DFT results

SevenNet-0 (machine-learned potential) predicts that MgCd2O3 in Cm has a volume of the unit cell (24 atoms) of 368.2 Å³.